Computed values

a-La$_{2}$O$_{3}$ was studied in r²SCAN+rVV10 (remark: a learned potential made the glass), where its density equals 6.17 g/cm³.
Within r²SCAN+rVV10, BiCl$_{6}$CsNa$_{2}$ (#146) is found to have a field gradient Vzz (Cs) of 6.34 ×10²¹ V/m², a field gradient's asymmetry (Cs) of 0.00, a quadrupole coupling size (Cs) of 0.526 MHz, a highest NQR line (Cs) of 0.113 MHz, a field gradient Vzz (Bi) of -5.58 ×10²¹ V/m² and a field gradient's asymmetry (Bi) of 0.00.
Within r²SCAN with HSE06 band edges, the crystalline tantalum carbide/hafnium oxide interface, with 2 interfacial O atoms per nm² (remark: a learned potential made the glass; doubtful) is found to have a hole barrier of 3.404 eV.
Co$_{2}$MgO$_{6}$Sb (#146) was studied in r²SCAN+U, where its electron mass (in the ab plane) equals 3.8 m_e and its electron mass (along c) equals 2.8 m_e.
Within r²SCAN+rVV10, Zr3TaS8 (R-3m) is found to have a quadrupole coupling size (Ta) of 746 MHz and a highest NQR line (Ta) of 160 MHz.
Within PET-OMAD-S (machine-learned potential), BaLi$_{4}$P$_{2}$ (#166) is found to have a volume of 18.6 Å³/atom.
Li$_{3}$CmTe$_{3}$ (#148) was studied in r²SCAN+rVV10, where its hole mass (in the ab plane) equals 1.6 m_e and its hole mass (along c) equals 0.33 m_e.
BiAuSeS (R3m) was studied in r²SCAN+SOC (remark: The undoped crystal's own electrons and holes change the coefficient by 10 μV/K or more up to 10¹⁹ per cm³ at 600 K and up to 10²⁰ at 900 K, and the second set's often at heavier doping and lower temperature too. Those values, of which some even have their sign reversed, hang on the gap, and on giving electrons and holes the same relaxation time. r2SCAN usually makes a gap too narrow. HSE06 gives these bands a gap of 0.71 eV), where its undoped Seebeck coefficient with scattering by density of states (300 K) equals -632 μV/K, its undoped Seebeck coefficient with scattering by density of states (600 K) equals -307 μV/K and its undoped Seebeck coefficient with scattering by density of states (900 K) equals -202 μV/K.